Simulation summary

Task: estimate the HSE result for AgPt2Se4 in P2/m, no. 10.
Answer: calculated minimum direct band gap 1.15 eV and calculated band gap with SOC 0.71 eV

Q: What does r²SCAN give for Au4ZnSn in P2/m, no. 10?
A: The absorption cross section per unit volume of a small sphere in water from 400 to 700 nm is 15 μm²/μm³ and the absorption cross section per unit volume of a small sphere in water from 700 to 1350 nm is 2.3 μm²/μm³.

Task: estimate the r²SCAN+rVV10 result for Al2SnO5 in P-3m1, no. 164.
Answer: calculated minimum direct band gap 0.78 eV

Q: What does r²SCAN+rVV10 give for a-Si–C (15 at.% Si and 85 at.% C, mass density 2.808 g cm⁻³) (remark: a learned potential made the glass)?
A: The elastic modulus is 373 GPa, the mean coordination number is 3.55, the avg. bond length is 1.644 angstrom, the formation energy is 0.578 eV/atom and the p is 2.6 GPa.

Task: estimate the Meep, on r²SCAN+U with the gap of HSE06 result for Ba3MnSb2O9 in C2/c, no. 15.
Answer: wire-grid polarizer extinction ratio at 193 nm 10.4 dB and WGP transmission T (λ = 193 nm) 53 %

Q: What does r²SCAN+rVV10 give for amorphous Al86La8Y6 oxynitride with 30% N (remark: a learned potential made the glass)?
A: The mass density is 3.589 g/cm³, the elastic modulus is 153.393 GPa, the ⟨CN_cation⟩ is 4.553, the avg. bond length is 1.960 angstrom and the formation energy is -2.669 eV/atom.

Task: estimate the r²SCAN result for BiMg2SbO6 in R3.
Answer: B0 135 GPa

Task: estimate the HSE result for BaMn6O12 in C2/m, no. 12.
Answer: calculated Eg 2.02 eV

Task: estimate the r²SCAN result for Ni6Cu3Zn in Cm, no. 8.
Answer: shortest Cu–Cu distance 2.40 angstrom, closest Ni–Cu contact distance 2.41 angstrom, shortest Ni–Ni distance 2.43 angstrom and closest Cu–Zn contact distance 2.44 angstrom

Q: What does r²SCAN+rVV10 with HSE06 band edges give for a lanthanum antisite on the potassium site in KLaS2 in R-3m, no. 166 (remark: further charges may be stable)?
A: The N_unpaired (q = +2) is 0.00 and the N_unpaired (q = +1) is 1.

Q: What does GGA-PBEsol give for MoTc2Si in P4/mmm?
A: The elastic shear modulus is 85 GPa and the Young's modulus E is 232 GPa.

Task: estimate the r²SCAN result for PtIn8O8 in Fm-3m, no. 225.
Answer: Bader volume averaged over Pt sites 27.6 Å³, Bader volume averaged over In sites 16.4 Å³ and Bader volume averaged over O sites 13.8 Å³